Y₂Zn₃Al [Cm] was studied in r2SCAN, where its ε′(633 nm) equals -4.5 and its imaginary relative permittivity (2nk) at 633 nm equals 15.